PET-OMAD-S (machine-learned potential) predicts that L12 lanthanum tristannide (Pm-3m) has a unit cell volume of 106.4 Å³ and a number of formula units Z of 1.
r2SCAN meta-GGA gives Ag2In (I4/mmm) a unit cell volume (Z = 2) of 114.4 Å³ and a volume per atom of 19.07 Å³.
DFT (PBEsol) gives VPt (P4/mmm) a unit cell volume (2 atoms) of 27.54 Å³.
r2SCAN+U gives alluaudite-like AgNi3(HPO4)2(PO4) a unit cell volume (84 atoms) of 844.2 Å³.
r2SCAN meta-GGA predicts that ScS4 (P4/mcc) has a unit cell volume of 202.2 Å³ and a number of atoms in the cell of 10.
r2SCAN meta-GGA gives SrCa4O5 (R-3m) a unit cell volume (hexagonal axes) of 432.9 Å³, a number of atoms in the cell of 30 and a volume per atom of 14.43 Å³.
r2SCAN meta-GGA predicts that Zr4Co4Si7 (I4/mmm) has a unit cell volume (Z = 4) of 836.4 Å³ and a volume per atom of 13.94 Å³.
SCAN gives cesium hexachloroniobate(V) (CsNbCl6) (F-43m) a unit cell volume of 1065 Å³ and a number of formula units Z of 4.
DFT (PBEsol) gives La16MnCu15Sb32 (I-42m) a unit cell volume of 3081 Å³, a number of formula units Z of 2 and a volume per atom of 24.07 Å³.
r2SCAN meta-GGA gives Mg2CdHgS3Se (Pm) a unit cell volume (8 atoms) of 199.8 Å³.
r2SCAN meta-GGA gives PtPd3 (Cmmm) a unit cell volume (8 atoms) of 119.8 Å³.
r2SCAN meta-GGA gives Ta3N5 (Imm2) a unit cell volume (16 atoms) of 184.5 Å³.
DFT-LDA gives LiLaSb2O7 (I-4m2) a unit cell volume (22 atoms) of 290.5 Å³ and a volume per atom of 13.20 Å³.
Stillinger-Weber (force field) predicts that CdHgZn6Se8 (P3m1) has a unit cell volume of 383.5 Å³, a number of formula units Z of 1 and a volume per atom of 23.97 Å³.
vdW-DF-cx predicts that Sc5Pb3 (P63/mcm) has a unit cell volume (16 atoms) of 377.9 Å³.
r2SCAN meta-GGA predicts that RbAu3Tl (Cmcm) has a unit cell volume (Z = 4) of 676.2 Å³.